DFT results

Q: What does r2SCAN give for BaIrTeO6 (P312)?
A: The Curie Weiss temperature is 14 K.

Q: What does PBEsol give for LaGeTaO$_{6}$ (P4$_{2}$nm, No. 102) (remark: without LO-TO splitting)?
A: The highest zone-center phonon is 799 cm⁻¹.

Task: estimate the HSE06 result for Rb$_{4}$P$_{2}$O$_{7}$ (P6$_{3}$/mmc, No. 194).
Answer: computed least direct gap 5.35 eV and computed band gap with spin-orbit coupling 5.35 eV

Q: What does r²SCAN+rVV10 give for BeSiP2 (I-42d)?
A: The formation energy is -0.5 eV per atom.

Task: estimate the r2SCAN result for CoMo$_{2}$B$_{2}$ (Immm, No. 71).
Answer: magnetic moment 0.0 μB per atom

Q: What does r2SCAN give for Ti$_{2}$CN (Imma, No. 74)?
A: The magnetic moment is 0.0 μB per atom.

Q: What does r2SCAN give for IrSc$_{2}$BiO$_{8}$ (Cmmm, No. 65)?
A: The rms displacement along one axis at 298 K (Bi) is 0.061 Å, the rms displacement along one axis at 298 K (Sc) is 0.067 Å, the rms displacement along one axis at 298 K (Ir) is 0.051 Å and the rms displacement along one axis at 298 K (O) is 0.080 Å.

Task: estimate the r2SCAN result for LaBaON (R3m, No. 160).
Answer: volume 20 Å³ per atom

Task: estimate the r2SCAN result for the ZrCr$_{4}$N$_{5}$ (3 1 $\bar{1}$) surface (C2/m, No. 12).
Answer: surface energy 2.0 J/m²

Task: estimate the HSE06 result for AlGaZnSe$_{4}$ (I$\bar{4}$, No. 82).
Answer: electronic permittivity 5.92, refractive index 2.43, birefringence 0.029, reflectance below the gap 0.174 and electronic polarisability 25.1 Å³ per formula unit

Task: estimate the r²SCAN+rVV10 result for the CuPd(110)/lanthanum scandate (100) interface (remark: this method failed a lab check: a work of adhesion's change between two substrates).
Answer: work of separation 1.38 J/m², work of adhesion (at most twice the metal's surface energy) 1.38 J/m² and contact angle 107 degrees

Q: What does LDA give for Li$_{2}$RbKI$_{4}$ (Amm2, No. 38)?
A: The hole mass (harmonic mean over directions) is 0.762 m_e and the highest zone-centre vibration of the computed cell is 348.7 cm⁻¹.

Q: What does r²SCAN+DMFT at 600 K with a fixed double counting give for Ni$_{15}$Fe$_{4}$Ti (P4/mmm, No. 123)?
A: The daylight transmittance of a metal's 10 nm film by DMFT is 21 %, the paramagnet's gap in DMFT's optics is 0.0 eV, the weight of the conductivity under 0.5 eV by DMFT, as a share of the bands' is 57 %, the absorption coefficient at 5000 nm by DMFT is 28.0 per μm, the reflectance at 5000 nm by DMFT is 84 % and the solar absorptance of a flat surface by DMFT is 31.3 %.

Task: estimate the r²SCAN+rVV10 result for CePa3Se8 (R-3m, No. 166).
Answer: magnetic moment 0.2 μB per atom

Q: What does Boltzmann equation in the hybrid HSE06, with Sb's mass set to 74.9 give for ZnBeGe$_{2}$Sb$_{4}$ (I$\bar{4}$2m, No. 121) (temperature: 300, mass of: Sb, mass: 74.9) (remark: without scattering by electrons; metallic, and in good metals electrons carry most of the heat; the lattice part leaves out scattering by electrons, so may be too high)?
A: The lattice thermal conductivity along b at 300 K by the Boltzmann equation in HSE06, with one element's mass changed is 24.40 W/(m K) and the lattice thermal conductivity along c at 300 K by the Boltzmann equation in HSE06, with one element's mass changed is 21.46 W/(m K).

Q: What does r²SCAN+U+rVV10 give for CeAg2CuCl8 (P-1, No. 2)?
A: The mean Bader charge (Ag) is 0.70 e, the mean Bader charge (Ce) is 2.19 e, the mean Bader charge (Cu) is 0.98 e and the mean Bader charge (Cl) is -0.57 e.